[DFT-r2SCAN] RaSrGdBiO6 in No. 15, 155Gd Mössbauer parameters: Gd isomer shift relative to the SmPd3 source = 0.47 mm/s, gadolinium nuclear quadrupole coupling e²Qq = -2.23 mm/s, electric field gradient Vzz at Gd = -5.06 ×10²¹ V/m²
[r2SCAN+rVV10] Cs2KGdI6 in No. 225, 155Gd Mössbauer parameters: Gd isomer shift relative to the SmPd3 source = 0.52 mm/s, gadolinium nuclear quadrupole coupling e²Qq = 0.00 mm/s
[DFT-r2SCAN] GdOs2GeSi in I4mm, 155Gd Mössbauer spectrum: Gd isomer shift relative to the SmPd3 source = 0.51 mm/s, gadolinium nuclear quadrupole coupling e²Qq = -8.79 mm/s, electric field gradient Vzz at Gd = -20.0 ×10²¹ V/m², (Vxx − Vyy)/Vzz at the Gd site = 0.00
[r2SCAN+rVV10] BaGdAgSe2S in Cmcm, 155Gd Mössbauer spectrum: Gd isomer shift relative to the SmPd3 source = 0.56 mm/s, gadolinium nuclear quadrupole coupling e²Qq = 2.03 mm/s, electric field gradient Vzz at Gd = 4.62 ×10²¹ V/m², (Vxx − Vyy)/Vzz at the Gd site = 0.42
[DFT-r2SCAN] GdPt in No. 62, 155Gd Mössbauer parameters: Gd isomer shift relative to the SmPd3 source = 0.15 mm/s, gadolinium nuclear quadrupole coupling e²Qq = 3.26 mm/s, electric field gradient Vzz at Gd = 7.41 ×10²¹ V/m², (Vxx − Vyy)/Vzz at the Gd site = 0.82
[r2SCAN+rVV10] GdInTe2 in No. 166, 155Gd Mössbauer parameters: Gd isomer shift relative to the SmPd3 source = 0.55 mm/s, gadolinium nuclear quadrupole coupling e²Qq = -0.34 mm/s, electric field gradient Vzz at Gd = -0.77 ×10²¹ V/m², (Vxx − Vyy)/Vzz at the Gd site = 0.15